| Formula | Space group | System | Theory | ΔV/V [%] |
|---|---|---|---|---|
| NaNCO | R3m | at p = 2.5 GPa | DFT (r2SCAN) | -7.174 |